formula & symmetry & theory & unit cell volume (Z = 4) [Å³] \\
\hline
ReNiB & Pnma & DFT (r2SCAN) & 119.4 \\